Calculated properties

[r2SCAN] Ir2TiAl [P4/mmm]: atomic volume = 14 Å³/atom